compound, space group, functional, result
NSc4Sn2, "I4/mmm, no. 139", DFT (r2SCAN), unit cell volume 286.0 Å³; number of atoms in the cell 14
Ge4PbSi2Sn, "I-4, no. 82", DFT-PBE, unit cell volume 418.2 Å³; number of formula units Z 2